Simulation summary

ZrNb₃O₈ (space group Cmmm, orthorhombic) was studied in r2SCAN, where its cell volume V equals 291.0 Å³ and its number of formula units Z equals 2.
CoNi₃ (space group R3̄m, rhombohedral) was studied in MACE-MPA-0 (machine-learned potential), where its cell volume V (hexagonal axes) equals 131.3 Å³ and its number of atoms in the cell equals 12.
BaYMg₆ (space group P6̄m2, hexagonal) was studied in r2SCAN, where its cell volume V (Z = 1) equals 226.3 Å³.
AuSi (space group Cmcm, orthorhombic) was studied in r2SCAN, where its cell volume V equals 352.0 Å³, its number of formula units Z equals 8 and its volume per atom equals 22.00 Å³.
Within r2SCAN, rock salt TiN is found to have a cell volume V of 76.31 Å³ and a number of formula units Z of 4.
Within r2SCAN, Cs₄Pb₉ (space group R32, rhombohedral) is found to have a cell volume V (hexagonal axes, 39 atoms) of 1989 Å³.
Within r2SCAN+D4, S3O4Br6 (space group C2) is found to have a cell volume V (Z = 2) of 674.2 Å³.
Within r2SCAN+rVV10, C₁₇H₁₀N₄O₅ (space group C2/c, monoclinic) is found to have a cell volume V of 1300 Å³ and a number of atoms in the cell of 144.
IrAsTe (space group P2₁/c, monoclinic) was studied in r2SCAN, where its cell volume V equals 248.1 Å³ and its number of atoms in the cell equals 12.
AsP₃ (space group P1, triclinic) was studied in rVV10, where its cell volume V (Z = 1) equals 85.35 Å³.
Within mBEEF, Ag3TaS2Te2 (space group C2) is found to have a cell volume V of 446.3 Å³ and a number of atoms in the cell of 16.
Sc6NiSn2 (space group P-62m) was studied in r2SCAN, where its cell volume V (Z = 1) equals 198.3 Å³ and its volume per atom equals 22.03 Å³.
CuSO4 (space group Pnma) was studied in PBE, where its cell volume V equals 292.6 Å³ and its number of formula units Z equals 4.
ordered Ga₀.₅Al₀.₅Sb (space group R3m, rhombohedral) was studied in vdW-DF-cx, where its cell volume V (hexagonal axes) equals 360.1 Å³ and its number of atoms in the cell equals 12.
Within r2SCAN, Y₂RhSi (space group Amm2, orthorhombic) is found to have a cell volume V of 175.4 Å³ and a number of formula units Z of 2.
Gd₂Si₄CN₆ (space group P2₁/c, monoclinic) was studied in r2SCAN, where its cell volume V (52 atoms) equals 616.2 Å³.